Simulation summary

monoclinic ordered AgTe0.5S1.5 (space group #9) was studied in BSE on r2SCAN, where its X-ray linear dichroism (XLD) at the sulfur K edge equals 0.36 Mb and its BSE depth of the lowest-energy S K-edge XAS peak below the CBM equals 0.6 eV.